Formula, Space group, Functional, Remark, Result
AlAu2Ti5, "I4/mmm, tetragonal", PBEsol, -, cell volume 259.7 Å³; number of atoms in the cell 16
Au2InSn, "Pmmn, orthorhombic", r2SCAN, -, unit cell volume (8 atoms) 179.9 Å³
NbO4Sc, "Cmmm, orthorhombic", PBE, -, volume of the conventional unit cell 145.4 Å³; number of atoms in the cell 12
CaGe2O6Zn, "P4/mmm, tetragonal", MACE-MPA-0 (machine-learned potential), -, volume of the conventional unit cell (10 atoms) 105.7 Å³
SrRh2As2, P3221, PET-MAD-S 1.6 (machine-learned potential), -, unit cell volume (Z = 3) 309.9 Å³
HfWNbC3, I4mm, HSE06, -, volume of the unit cell (Z = 2) 133.7 Å³; volume per atom 11.15 Å³
cubic spinel Ge3N4, -, PBE, -, cell volume V 584.1 Å³; number of formula units Z 8
CdOSc2Zr, "P4/mmm, tetragonal", HISS, -, unit cell volume 87.14 Å³; number of atoms in the cell 5; volume per atom 17.43 Å³
Ti11Mo5N15, P4mm, r2SCAN, -, unit cell volume (Z = 1) 305.3 Å³
tetragonal Na3PS4, "P-42_1c, tetragonal", r2SCAN, -, unit cell volume (Z = 2) 341.0 Å³; volume per atom 21.31 Å³
B2Co8LaY, "P6/mmm, hexagonal", PBE, -, volume of the conventional unit cell (12 atoms) 151.9 Å³
HfO6Pb2Sn, "Pmm2, orthorhombic", PBEsol, doubtful, cell volume (10 atoms) 139.1 Å³
Ag5Pd, "P2/m, monoclinic", EAM (force field), -, unit cell volume 99.70 Å³; number of formula units Z 1
HfN2Ti3Zr4, "Fmmm, orthorhombic", MACE-MPA-0 (machine-learned potential), -, cell volume V 681.6 Å³; number of atoms in the cell 40
rock-salt InN, Fm-3m, PBEsol, -, unit cell volume (8 atoms) 100.5 Å³
ST12 Si, -, r2SCAN, -, conventional cell volume 220.4 Å³; number of atoms in the cell 12
Al4As3In2Sb3, "P3m1, trigonal", PBEsol, -, conventional cell volume 331.0 Å³; number of formula units Z 1
Ge5Si, P21/m, PBEsol, -, unit-cell volume (12 atoms) 267.3 Å³
Br4O3S2, "P-1, triclinic", r2SCAN+D4, -, unit cell volume (Z = 2) 475.4 Å³
antifluorite K2S, -, PBE+D3(BJ), -, unit-cell volume (12 atoms) 394.2 Å³
CaI3Na, "R3c, rhombohedral", r2SCAN, -, "cell volume (hexagonal axes, Z = 6) 1182 Å³"
As4GaIn4Sb, "I4mm, tetragonal", LDA, doubtful: it relaxed to a cell whose proportions differ from the given one's by over 8%, cell volume 449.8 Å³; number of atoms in the cell 20
As2CTa2, "R-3m, rhombohedral", rev-vdW-DF2, -, "unit cell volume (hexagonal axes, Z = 3) 239.6 Å³; volume per atom 15.97 Å³"
Al4As3CdSbSe, "Pm, monoclinic", r2SCAN, -, conventional cell volume (Z = 2) 502.8 Å³
BaGa4C5, P21/m, r2SCAN+rVV10, -, conventional cell volume (Z = 8) 1282 Å³
AuGeY, "P6_3mc, hexagonal", vdW-DF2, -, volume of the unit cell (6 atoms) 139.7 Å³
AlBN2, Amm2, r2SCAN+rVV10, -, volume of the conventional unit cell 255.6 Å³; number of atoms in the cell 24; volume per atom 10.65 Å³
perovskite BaZrS3, Pnma, PET-OMAD-S (machine-learned potential), -, unit-cell volume (Z = 4) 473.6 Å³
As2GaIn5P4, "P1, triclinic", PET-OMat-S (machine-learned potential), -, cell volume (12 atoms) 317.1 Å³; volume per atom 26.43 Å³
BiInPd2Zr2, "I-42d, tetragonal", PET-OMAD-S (machine-learned potential), -, unit cell volume (Z = 4) 516.4 Å³
ScTaAg, P4/nmm, r2SCAN, -, volume of the conventional unit cell 116.0 Å³; number of atoms in the cell 6
BaFe12O19, P63/mmc, r2SCAN+D3, D3 may have made this false, unit cell volume 685.4 Å³; number of formula units Z 2